Computed values

Crystal; Symmetry; Functional; Result
In2SiO5; Pnnm; r²SCAN; "electron mass (along c) 0.34 m_e; electron mass (along b) 0.35 m_e; electron mass (along a) 0.40 m_e"
C10H8CdN2O2S2; P2_1/c; r²SCAN+rVV10; "electron mass (at 32° from [101]) 3.2 m_e; electron mass (at 13° from [10−1]) 5.2 m_e; electron mass (along b) 12 m_e"
lithium terbium yttrium sulfide (Li4TbY3S8); R-3m; r²SCAN; "electron mass (in the ab plane) 0.46 m_e; electron mass (along c) 0.57 m_e"
MgPoO3; Pnma; r²SCAN; "electron mass (along b) 0.51 m_e; electron mass (along c) 0.53 m_e; electron mass (along a) 1.5 m_e"
C14H20CoSi2; P2_1; r²SCAN+rVV10; "electron mass (along a) 2.8 m_e; electron mass (along b) 4.3 m_e"
ordered K0.5Li1.5ThSe3; C2/m; r²SCAN+rVV10; "electron mass (along b) 0.56 m_e; electron mass (along c) 0.70 m_e; electron mass (normal to the bc plane) 16 m_e"
CsMoO2(NO3)3; C2; r²SCAN; "electron mass (along b) 14 m_e; electron mass (at 11° from c) 19 m_e"
C14H18Br2N2S2; P-1; r²SCAN+rVV10; "electron mass (along [1−10]) 0.76 m_e; electron mass (at 27° from [110]) 7.0 m_e"
thallium yttrium neptunium selenide (Tl3Y3NpSe8); R-3m; r²SCAN+rVV10; electron mass (in the ab plane) 2.9 m_e
TlCu2BrCl2; P2_1/m; r²SCAN+rVV10; "electron mass (at 11° from c) 0.44 m_e; electron mass (along b) 0.68 m_e; electron mass (at 11° from the normal to the bc plane) 0.89 m_e"
calcium silver mercury chloride (CaAg2HgCl6); R3; r²SCAN+rVV10; "electron mass (in the ab plane) 0.50 m_e; electron mass (along c) 0.56 m_e"
potassium calcium indium chloride (KCaInCl6); P-31c; r²SCAN+rVV10; "electron mass (in the ab plane) 1.0 m_e; electron mass (along c) 1.6 m_e"